* tetragonal ordered AlAs0.8Sb0.2 (I-4, No. 82), uniaxial strain ∥ [001]: +0.75%: PET-MAD-S 1.6 (machine-learned potential) V/N 24.2 Å³/atom
* orthorhombic CaPdP2O7 (Imma, No. 74): r2SCAN V/N 12.6 Å³/atom